DFT results

Task: estimate the r2SCAN result for CaRhGa6 (space group P4/mmm) (temperature: 1150, phases: both).
Answer: change of enthalpy from crystal to melt at 1150 K, by ab initio dynamics 135.2 kJ/mol, change of volume from crystal to melt at 1150 K, by ab initio dynamics 4.8 %, density of the melt at 1150 K, by ab initio dynamics 5.63 g/cm³, mean diffusion coefficient of the melt's atoms at 1150 K, by ab initio dynamics 2.0 10⁻⁵ cm²/s, density of states at the Fermi level of the melt at 1150 K, by ab initio dynamics 0.41 per eV and atom and volume of the crystal at 1150 K, by ab initio dynamics 19.75 Å³ per atom

Q: What does r2SCAN+rVV10 give for Al9Ca5 (space group R-3m) (temperature: 1150, phases: both)?
A: The change of enthalpy from crystal to melt at 1150 K, by ab initio dynamics is 295 kJ/mol, the change of volume from crystal to melt at 1150 K, by ab initio dynamics is 10.4 %, the density of the melt at 1150 K, by ab initio dynamics is 2.01 g/cm³, the mean diffusion coefficient of the melt's atoms at 1150 K, by ab initio dynamics is 1.5 10⁻⁵ cm²/s, the density of states at the Fermi level of the melt at 1150 K, by ab initio dynamics is 0.48 per eV and atom and the volume of the crystal at 1150 K, by ab initio dynamics is 23.71 Å³ per atom.